crystal, space group, case, functional, remark, result
Rb2MnCl5 (rubidium manganese chloride), "I4mm, No. 107", -, r²SCAN+U+rVV10, -, bulk elastic modulus 16 GPa
BaMn(PO4)2, "P-3, No. 147", 600 K, r²SCAN+U, -, median mean free path of heat carriers 4.2 nm; median group velocity vg of the heat carriers 2.9 km/s; thermal-conductivity-weighted median phonon lifetime 1.6 ps
Fm-3m Pt(100) on Pm-3m TbHg(100), -, -, r²SCAN+rVV10, -, work of interfacial separation 5.29 J m-2; d_min (film–substrate) 2.55 Å; contact potential across the interface 2.43 eV
TaRu3, P-6m2, (0001) surface, r²SCAN, -, ΔE_H* (r2SCAN) -0.76 eV; OH adsorption energy using the regularized-restored SCAN (r²SCAN) functional -0.425 eV; difference in adsorption energy (H minus OH) at the r2SCAN level -0.34 eV
Cd3Be2Se3Te2, "R3m, No. 160", 4 GPa, r²SCAN, -, a-axis length 3.805 Å; c 49.29 Å; ρ_calc 6.831 g/cm³; average nearest-neighbor distance 2.675 Å
Ca(OH)Cl (calcium hydroxide chloride), "P6_3mc, No. 186", -, r²SCAN, -, one-dimensional rms displacement of Ca atoms at 0 K 0.054 Å; one-dimensional rms displacement of O atoms at 0 K 0.064 Å; one-dimensional rms displacement of H atoms at 0 K 0.147 Å; one-dimensional rms displacement of Cl atoms at 0 K 0.060 Å
Ba2Cu2ThTe5 (barium copper thorium telluride), "C2/m, No. 12", -, r²SCAN+rVV10, -, conduction-band effective mass 0.45 m_e
tetragonal Nb4N5(001) grown on cubic carbon(100), -, -, r²SCAN+rVV10, this method failed a lab check: work of separation, work of interfacial separation 2.19 J m-2